DFT results

## C9H3F5O2 (P-1)
r2SCAN+rVV10 results
unit cell volume (38 atoms): 391.4 Å³

## Be2Si2As3P (Pm)
DFT-PBEsol results
unit cell volume: 145.7 Å³
number of atoms in the cell: 8

## KLaCo2O6 (P4/mmm)
MACE-MPA-0 (machine-learned potential) results
cell volume V (10 atoms): 115.5 Å³
volume per atom: 11.55 Å³

## Pd5AgHg2 (P4/mmm)
DFT (r2SCAN) results
cell volume (Z = 1): 132.0 Å³
volume per atom: 16.50 Å³

## YAg (Cmcm)
DFT (r2SCAN) results
unit cell volume (8 atoms): 197.1 Å³
volume per atom: 24.64 Å³

## CuGaCl4 (C2/m)
PBE+D3(BJ) results
unit-cell volume (12 atoms): 252.9 Å³

## KRbCdSiS4 (I222)
hybrid DFT (HSE06) results
cell volume V: 412.0 Å³
number of atoms in the cell: 16
volume per atom: 25.75 Å³

## V5Au (Cmmm)
DFT (r2SCAN) results
cell volume V: 165.9 Å³
number of formula units Z: 2
volume per atom: 13.83 Å³

## Cu2ZnGeTeS3 (Cm)
DFT (r2SCAN) results
unit cell volume (Z = 2): 327.4 Å³

## B2 FeSi
PET-MAD-S 1.6 (machine-learned potential) results
conventional cell volume (2 atoms): 20.14 Å³

## MoNbO4 (P-421m)
DFT-PBEsol results
unit cell volume: 135.2 Å³
number of atoms in the cell: 12

## UAs2 (P4/nmm)
RPBE results
unit cell volume (Z = 2): 130.1 Å³